{"compound": "silver titanium phosphate", "space_group": "R-3c, no. 167", "method": "r2SCAN meta-GGA", "ρ_calc [g/cm3]": 3.49, "energy above the lowest-energy combination of other phases [meV per atom]": -30, "cohesion energy [eV/atom]": 5.72}
{"compound": "SiKOx glass (Si:K = 70:30)", "method": "r²SCAN+rVV10", "remark": "a learned potential made the glass", "volumetric mass density [g/cm3]": 2.267, "E-modulus [GPa]": 41.096, "mean cationic coordination number ⟨CN⟩": 4.825, "mean bond length ⟨d⟩ [Å]": 2.169, "formation energy per atom [eV/atom]": -2.845}
{"compound": "MgZnGa2", "space_group": "Pnma", "method": "r2SCAN meta-GGA", "ρ_calc [g/cm3]": 5.52, "energy above the lowest-energy combination of other phases [meV per atom]": 36, "cohesion energy [eV/atom]": 2.30, "DOS at the Fermi level [per eV per atom]": 0.26}
{"compound": "ZnBeO2", "space_group": "I-42d", "method": "r2SCAN meta-GGA", "ρ_calc [g/cm3]": 4.93, "energy above the lowest-energy combination of other phases [meV per atom]": 43, "cohesion energy [eV/atom]": 5.00}
{"compound": "Pt2NaTe3", "space_group": "P-3m1, no. 164", "method": "r²SCAN+rVV10", "ρ_calc [g/cm3]": 8.37, "energy above the lowest-energy combination of other phases [meV per atom]": 10, "cohesion energy [eV/atom]": 4.05}
{"compound": "Al2Ga2P2BiSb", "space_group": "Pmm2, no. 25", "method": "r2SCAN meta-GGA", "ρ_calc [g/cm3]": 4.852, "⟨dNN⟩ [Å]": 2.484, "lattice constant a [Å]": 4.129, "unit cell dimension b [Å]": 8.257, "lattice parameter c [Å]": 5.882, "mean distance d_avg of the 4 nearest atoms from the Bi site [Å]": 2.671}
{"compound": "AlMgO glass (atomic ratio Al:Mg:O = 28.6:14.3:57.1)", "method": "r²SCAN+rVV10", "remark": "a learned potential made the glass", "density ρ [g/cm3]": 3.08}
{"compound": "SbB3N2P2", "space_group": "P3m1", "method": "r2SCAN meta-GGA", "ρ_calc [g/cm3]": 4.407, "⟨dNN⟩ [Å]": 1.807, "lattice constant a [Å]": 2.808, "lattice parameter c [Å]": 13.47, "average B-site bond length (first coordination sphere) [Å]": 1.668}
{"compound": "Zn4N2HF", "space_group": "F222", "method": "HSE06 hybrid DFT", "ρ_calc [g/cm3]": 5.903, "⟨dNN⟩ [Å]": 2.097, "average bond length from F to its 4 closest atoms [Å]": 2.101, "average bond length from H to its 4 closest atoms [Å]": 2.094}
{"compound": "amorphous Sb10Si5Se49.3Te35.7", "method": "a learned potential", "volumetric mass density [g/cm3]": 4.916, "atom density [atoms/nm³]": 30.188}
{"compound": "tantalum aluminum oxide glass (Al/(Ta+Al) = 0.24)", "method": "r²SCAN+rVV10", "remark": "a learned potential made the glass", "volumetric mass density [g/cm3]": 6.672, "E-modulus [GPa]": 90.688, "mean cationic coordination number ⟨CN⟩": 5.293, "mean bond length ⟨d⟩ [Å]": 1.924, "formation energy per atom [eV/atom]": -3.048}
{"compound": "amorphous Co59Fe28Y13", "method": "r2SCAN meta-GGA", "remark": "a learned potential made the glass", "volumetric mass density [g/cm3]": 7.540, "formation energy per atom [eV/atom]": 0.020}
{"compound": "Sm2Hg2W3O16S", "space_group": "P1, no. 1", "method": "r²SCAN+rVV10", "ρ_calc [g/cm3]": 7.48, "energy above the lowest-energy combination of other phases [meV per atom]": 34}
{"compound": "AlCo6Y12", "space_group": "Im-3, no. 204", "method": "r2SCAN meta-GGA", "ρ_calc [g/cm3]": 5.25, "energy above the lowest-energy combination of other phases [meV per atom]": 19, "cohesion energy [eV/atom]": 4.40, "DOS at the Fermi level [per eV per atom]": 0.74}
{"compound": "LuTc2AlC", "space_group": "Cmcm", "method": "r2SCAN meta-GGA", "ρ_calc [g/cm3]": 8.95, "energy above the lowest-energy combination of other phases [meV per atom]": 150, "cohesion energy [eV/atom]": 5.98, "DOS at the Fermi level [per eV per atom]": 0.47}
{"compound": "SnGaAgSe4", "space_group": "I-4, no. 82", "observed": "SnGaAgSe4 (tetragonal): density = 5.419 g/cm³ (calculated from X-ray cell)", "method": "r2SCAN meta-GGA", "ρ_calc [g/cm3]": 5.27, "energy above the lowest-energy combination of other phases [meV per atom]": 3, "cohesion energy [eV/atom]": 3.21}